| crystal | symmetry | case | method | remark | result |
|---|---|---|---|---|---|
| Ca₂NiC₂ | C2/c, No. 15 | - | r²SCAN | - | size of the Ni NMR quadrupolar coupling C_Q 19.3 MHz; highest pure quadrupole resonance frequency of nickel 9.69 MHz; main component V_zz of the EFG tensor at C -3.71 ×10²¹ V/m²; asymmetry parameter of the electric field gradient at C 0.10 |
| tetragonal BaTiO₃ | P4mm, No. 99 | nitrogen substituting for oxygen (NO), Wyck. 2c, x/a = 0.5, y/b = 0, z/c = 0.52 | r²SCAN with HSE06 band edges | By its imaginary polar vibration the perfect crystal would distort at 0 K, and these numbers are for the undistorted form | emission bandwidth at room temperature for electron capture by a center of charge 0 0.64 eV |